Q: What does PBE give for BaRh$_{2}$Pb$_{2}$ intermetallic (I4/mmm)?
A: The unit cell volume (Z = 2) is 262.4 Å³.

Q: What does PBEsol give for Y2AgPt5P2 (I4mm)?
A: The cell volume V is 344.6 Å³ and the number of formula units Z is 2.

Task: estimate the r2SCAN result for Rb4K2AsBi (P3m1).
Answer: volume of the conventional unit cell (8 atoms) 366.3 Å³

Task: estimate the r2SCAN+rVV10 result for La2InBi (Cmcm).
Answer: conventional cell volume (Z = 4) 560.0 Å³

Task: estimate the r2SCAN+rVV10 result for CsTl2SbF6 (P-1).
Answer: conventional cell volume 403.6 Å³ and number of formula units Z 2

Q: What does r2SCAN give for Heusler Cu$_{2}$NiSn?
A: The cell volume V is 216.6 Å³ and the number of atoms in the cell is 16.

Task: estimate the rev-vdW-DF2 result for 2H-SnS$_{2}$.
Answer: cell volume V 68.96 Å³ and number of atoms in the cell 3

Task: estimate the PET-OMAD-S (machine-learned potential) result for InGaAsSb (Pm).
Answer: unit cell volume 227.4 Å³ and number of formula units Z 2

Q: What does GFN1-xTB (tight binding) give for CSi$_{5}$ (P3m1)?
A: The unit cell volume (Z = 1) is 109.8 Å³ and the volume per atom is 18.30 Å³.

Task: estimate the HSE06+D3(BJ) result for BiSbSTe2 (C2/m).
Answer: cell volume 583.1 Å³ and number of atoms in the cell 20

Task: estimate the PBEsol result for AgCuAl$_{2}$ intermetallic (I4/mmm).
Answer: volume of the unit cell 117.4 Å³ and number of atoms in the cell 8

Task: estimate the r2SCAN+rVV10 result for the rubidium manganese chromium telluride Rb$_{2}$MnCr$_{2}$Te$_{5}$ (P3m1).
Answer: unit cell volume 307.2 Å³, number of formula units Z 1 and volume per atom 30.72 Å³